Calculations on CaLaNi intermetallic (#62) with r²SCAN yield a volume of the conventional unit cell (12 atoms) of 355.6 Å³ and a volume per atom of 29.63 Å³.
Calculations on bismuth manganese iron oxide (Bi2MnFeO6) (#123) with GGA-PBE yield a volume of the conventional unit cell of 116.4 Å³, a number of formula units Z of 1 and a volume per atom of 11.64 Å³.
Calculations on In4BiTe3 (I4/mmm) with GGA-PBEsol yield a volume of the conventional unit cell (Z = 2) of 468.7 Å³.
With rVV10, we obtain for WRe2S5Te (P3m1) a volume of the conventional unit cell (Z = 1) of 175.8 Å³.
Calculations on WSi2C3 (P3m1) with GGA-PBEsol yield a volume of the conventional unit cell (Z = 1) of 66.82 Å³.
Calculations on BaY2Si2O7F2 (#2) with r²SCAN+rVV10 yield a volume of the conventional unit cell of 368.5 Å³, a number of atoms in the cell of 28 and a volume per atom of 13.16 Å³.
With MACE-MPA-0+D3(BJ) (machine-learned potential), we obtain for In2AlGaS2Se2 (#6) a volume of the conventional unit cell of 412.2 Å³, a number of formula units Z of 2 and a volume per atom of 25.76 Å³.
Calculations on indium gallium nitride (In3GaN4) (#115) with r²SCAN yield a volume of the conventional unit cell (8 atoms) of 116.1 Å³.
Calculations on SrBi2Te4 (R-3m) with r²SCAN+rVV10 yield a volume of the conventional unit cell (hexagonal axes) of 751.2 Å³, a number of formula units Z of 3 and a volume per atom of 35.77 Å³.
Calculations on Nd2Br5 (P21/m) with r²SCAN+rVV10 yield a volume of the conventional unit cell (14 atoms) of 428.3 Å³.
With MS-PBEl, we obtain for MgLaZnIn intermetallic (#216) a volume of the conventional unit cell (16 atoms) of 393.6 Å³.
With r²SCAN+SOC, we obtain for indium oxide (In2O3) (#194) a volume of the conventional unit cell of 134.1 Å³, a number of formula units Z of 2 and a volume per atom of 13.41 Å³.
Calculations on cadmium germanide (Cd3Ge) (#225) with MACE-MPA-0 (machine-learned potential) yield a volume of the conventional unit cell (16 atoms) of 362.0 Å³ and a volume per atom of 22.62 Å³.
With r²SCAN, we obtain for lanthanum magnesium gallium oxide (LaMg2GaO5) (#2) a volume of the conventional unit cell of 851.0 Å³ and a number of atoms in the cell of 72.
With r²SCAN, we obtain for La2Cu2Tl intermetallic (#127) a volume of the conventional unit cell (10 atoms) of 245.7 Å³.
With r²SCAN, we obtain for SrY5P2S4 (#164) a volume of the conventional unit cell of 543.8 Å³ and a number of atoms in the cell of 24.